First-principles data

## monoclinic Th5Rh2 (C2/c)
DFT (r2SCAN) results
net magnetic moment: 0.00 μB per formula unit

## trigonal Mn2RuC6P6 (P-31m)
DFT (PBEsol) results
remark: not the ground state
total magnetic moment per formula unit: 9.95 μB

## triclinic Ca8La8Co7PdNb8O48 (P1)
hybrid DFT (HSE06) results
remark: the magnetic order is undecided
magnetic moment: 3.00 μB/formula unit

## Ta2CN (P-6m2)
DFT (r2SCAN) results
total magnetic moment per formula unit: 0.00 μB